DFT results

compound  symmetry  case  functional  remark  result
Zr2O3S  Pcca  temperature: 300  Boltzmann equation in the hybrid HSE06  -  average κL at 300 K (HSE06, BTE) 4.14 W m-1 K-1; mean relative phonon linewidth at 300 K (BTE, HSE06) 3.30 %; off-diagonal share of the lattice thermal conductivity at 300 K in an HSE06 BTE calculation 23.14 %
VCo2Pb  Fm-3m  -  HSE12s  doubtful: a label or description may not fit the structure that was computed  elastic tensor component C11 35.42 GPa; elastic tensor component C12 114.0 GPa
Sc2BiSbS6  Cm  fixed Sc2BiSbSe6 cell  DFT-LDA  -  hole effective mass (harmonic mean over directions) 0.726 m_0
YB4 (yttrium tetraboride)  P4/mbm  -  r2SCAN meta-GGA  -  u_rms of Y along c at 298 K 0.066 Å; rms thermal displacement of Y atoms normal to the c axis at 298 K 0.060 Å; u_rms of B along c at 298 K 0.065 Å; rms thermal displacement of B atoms normal to the c axis at 298 K 0.060 Å
CoSnSb  F-43m  -  r2SCAN meta-GGA  -  average Bader charge of Co -0.36 e; average Bader charge of Sn 0.41 e; average Bader charge of Sb -0.05 e
Ni7PtSi8  P-1  (20-1) surface, no spin  r2SCAN meta-GGA  -  vacuum work function 5.0 eV
YPt3(111)/LaB6(111) stack  -  -  r2SCAN+rVV10  -  ideal work of separation 4.10 J m-2; minimum atom–atom distance between film and substrate 2.26 Å; contact potential 0.504 eV
C18H10Cl2O2S2  P-1  +0.75% uniaxial strain along [100]  r2SCAN+D3(BJ)  -  E(ε) − E(0) 0.020 meV per atom; uniaxial stress σ (positive in tension) 0.080 GPa
Rb2K5O2Br3  I4/mmm  -  r2SCAN+rVV10  -  distance between the nearest potassium and oxygen atoms 2.57 Å; distance between the nearest rubidium and oxygen atoms 2.65 Å; distance between the nearest potassium and bromine atoms 3.49 Å
C7H8O9PbS  P-1  -  r2SCAN+rVV10  -  C 2p PDOS per atom integrated over occupied states 2.6; mean energy of the filled carbon 2p states measured from the valence band edge -5.33 eV; O 2p PDOS per atom integrated over occupied states 4.8; mean energy of the filled oxygen 2p states measured from the valence band edge -4.17 eV; S 3p PDOS per atom integrated over occupied states 1.5; mean energy of the filled sulfur 3p states measured from the valence band edge -7.27 eV
Rb3GePSe7  P-1  point defect F_Se, 2i site at (0.46, 0.08, 0.28)  r2SCAN+rVV10 with HSE06 band edges  -  zero-phonon line for hole capture in charge state 0 1.21 eV; reorganisation energy λ for hole capture by a centre of charge 0 0.72 eV; mean energy of the phonons coupled to hole capture by a centre of charge 0 20 meV; S (Huang–Rhys, lower bound) for h⁺ capture at q = 0 36.3; classical barrier ΔEb for non-radiative hole capture in the 0 charge state 0.08 eV; peak photon energy emitted if hole capture by the 0 charge state is radiative 0.48 eV
LiCuPdCl6  P4_2nm  -  r2SCAN meta-GGA  -  net magnetic moment μ 0.0 μ_B/atom
Zr6CoSb2  P-62m  -  r2SCAN meta-GGA  -  PDOS(EF) of zirconium 4d orbitals per eV per atom of Zr 0.75; PDOS(EF) of cobalt 3d orbitals per eV per atom of Co 0.68; PDOS(EF) of antimony 5s orbitals per eV per atom of Sb 0.005; PDOS(EF) of antimony 5p orbitals per eV per atom of Sb 0.056
YCu3Rh4O12  Im-3  -  r2SCAN meta-GGA  -  11 component of the elastic stiffness tensor in Voigt notation 400 GPa; 12 component of the elastic stiffness tensor in Voigt notation 158 GPa; 44 component of the elastic stiffness tensor in Voigt notation 65.4 GPa
Sc6CN2  C2/m  -  r2SCAN meta-GGA  metallic, and in good metals electrons carry most of the heat  bulk-to-shear modulus ratio 1.65; longitudinal sound velocity vL 7.24 km s⁻¹; sound velocity vT (shear mode) 4.19 km s⁻¹; Debye velocity 4.65 km s⁻¹; characteristic Debye temperature Θ 544 K; minimal lattice thermal conductivity (k_min) 1.3 W m-1 K-1
ZrGeTe4  Cmc21  at 1.5 GPa  vdW-DF-cx  -  calculated minimum direct band gap 0.244 eV